DFT results

HSE gives MgZn4S5 (space group I-4) a calculated lowest direct bandgap of 3.65 eV. r²SCAN gives Y2V2Co15 (space group R-3m) a d$_{NN}$(V–V) of 2.25 angstrom, a d$_{NN}$(Co–Co) of 2.38 angstrom and an Y–Co nearest-neighbor distance of 2.94 angstrom. r²SCAN gives Pd$_{5}$SbSe (space group P4/mmm) a Pd 4d PDOS at E$_{F}$ (states/eV/Pd atom) of 0.51, a Sb 5s PDOS at E$_{F}$ (states/eV/Sb atom) of 0.20, a Sb 5p PDOS at E$_{F}$ (states/eV/Sb atom) of 0.64 and a Se 4p PDOS at E$_{F}$ (states/eV/Se atom) of 0.58. r²SCAN predicts that ThCr4Al8 (space group I4/mmm) has a d$_{NN}$(Cr–Cr) of 2.59 angstrom, a Cr–Al nearest-neighbor distance of 2.63 angstrom, a d$_{NN}$(Al–Al) of 2.68 angstrom and a Th–Al nearest-neighbor distance of 3.21 angstrom. r²SCAN+rVV10 gives recoil-free γ-ray resonance absorption by tin-119 in Rb$_{2}$Hg$_{2}$SnBr$_{8}$ (space group C2/m) a tin isomer shift referenced to SnO$_{2}$ or CaSnO$_{3}$ of 4.19 mm/s, an electric quadrupole splitting at the tin nucleus of -1.28 mm/s, a zz component of the Sn electric-field-gradient tensor in its principal axis system of 15.5 ×10²¹ V/m² and a (V$_{xx}$ − V$_{yy}$)/V$_{zz}$ at the Sn site of 0.05. GGA-PBEsol predicts that Ti2RuSi2 (space group P4/mbm) has a ΔE$_{f}$ of -0.84 eV per atom. HSE06 with spin–orbit coupling gives n-type carriers in RbScO$_{2}$ (space group R$\bar{3}$m) a 300 K Seebeck coefficient when doped to 1e+18 carriers per cubic centimeter of -534 uV/K, a 300 K Seebeck coefficient when doped to 1e+19 carriers per cubic centimeter of -337 uV/K, a 300 K Seebeck coefficient when doped to 1e+20 carriers per cubic centimeter of -154 uV/K and a 300 K Seebeck coefficient when doped to 1e+21 carriers per cubic centimeter of -41 uV/K. r²SCAN gives La$_{3}$MoN$_{5}$ (space group I4/mcm) a G of 66.4 GPa, a Young's modulus of 170 GPa, a Poisson's ratio (μ) of 0.28, a density ρ of 6.85 g/cc, a bulk modulus of 127 GPa and an A$_{U}$ of 0.15. r²SCAN gives NdHf$_{2}$N$_{3}$ (space group P$\bar{3}$m1) (remark: 4f moments left out) a magnetic moment per atom of 0.00 μ_B/atom. r²SCAN gives CsCl-type LaIn (space group Pm$\bar{3}$m) a critical temperature for superconductivity with Coulomb parameter μ* = 0.10 of 0.00 K and a critical temperature for superconductivity with Coulomb parameter μ* = 0.16 of 0.00 K. r²SCAN predicts that Na$_{3}$UPu$_{2}$S$_{6}$ (space group C2/m) has an energy above the ground-state hull of 0.0 meV atom⁻¹, a cohesive energy per atom of 4.63 eV per atom and a density ρ of 5.71 g/cc. r²SCAN with spin–orbit coupling predicts that p-type carriers in Sc$_{2}$(SeO$_{3}$)$_{2}$(SeO$_{4}$) (space group P2$_{1}$/c) (remark: The holes are so heavy that they may hop rather than move in bands, which the calculation assumes) has a (S²σ/τ)_max at T = 300 K of 6.2 ×10¹⁰ W/(m K² s), a (S²σ/τ)_max at T = 600 K of 5.7 ×10¹⁰ W/(m K² s) and a (S²σ/τ)_max at T = 900 K of 5.3 ×10¹⁰ W/(m K² s). r²SCAN predicts that Y$_{2}$GaAl$_{4}$Si (space group Amm2) has a bulk modulus K of 77 GPa. HSE06 with spin–orbit coupling gives the gallium arsenide–In$_{0.5}$Al$_{0.1875}$Ga$_{0.3125}$P heterointerface, strained to GaAs (001) a conduction-band offset (In$_{0.5}$Al$_{0.1875}$Ga$_{0.3125}$P minus GaAs) of 0.292 eV, a valence-band offset (GaAs minus In$_{0.5}$Al$_{0.1875}$Ga$_{0.3125}$P) of 0.564 eV, a calculated band gap of GaAs of 1.304 eV and a calculated band gap of In$_{0.5}$Al$_{0.1875}$Ga$_{0.3125}$P of 2.160 eV. r²SCAN gives Sc$_{4}$P$_{3}$S (space group Cmmm) (remark: metallic, and in good metals electrons carry most of the heat) a K/μ of 1.40, a longitudinal sound velocity of 7.70 km s⁻¹, a transverse acoustic velocity of 4.65 km s⁻¹, an average speed of sound of 5.15 km s⁻¹, a T$_{D}$ of 579 K and a κ$_{min}$ of 1.4 W m⁻¹ K⁻¹. r²SCAN+rVV10 with HSE06 band edges gives the Cl$_{S}$ defect in Sb$_{2}$S$_{3}$ (space group P$\bar{1}$) (2i site at (0.06, 0.09, 0.38)) (remark: further charges may be stable) a zero-phonon line for hole capture in charge state -1 of 1.46 eV, a relaxation energy E$_{rel}$ (hole capture, initial charge -1) of 0.89 eV, a vertical emission energy for radiative hole capture by the -1 state of 0.57 eV and a luminescence band width at 300 K for capture of a hole by the defect with charge -1 of 0.51 eV.